Computed values

At the MACE-MPA-0 (machine-learned potential) level, Sc4YN5 [R-3m] shows a volume of the unit cell (hexagonal axes, Z = 3) of 365.6 Å³ and a volume per atom of 12.19 Å³.
According to WC, Sr2Ge3Al5 [P-4m2] has a conventional cell volume of 220.7 Å³ and a number of atoms in the cell of 10.